First-principles data

With r2SCAN+rVV10, we obtain for Bi3Ca7N2 (Cmmm) a computed energy gap including spin-orbit interaction of 0.00 eV.
With DFT-r2SCAN, we obtain for RhNi3Sr2Sb4 (P-4m2) a computed energy gap including spin-orbit interaction of 0.00 eV.
With DFT-r2SCAN, we obtain for BiSr2BaO6 (P21/c) a computed energy gap including spin-orbit interaction of 0.00 eV.
With r2SCAN+rVV10, we obtain for CaCm2Te4 (P2/m) a computed energy gap including spin-orbit interaction of 0.72 eV.
With DFT-r2SCAN, we obtain for Mo3W6Nb (P21/m) a computed energy gap including spin-orbit interaction of 0.00 eV.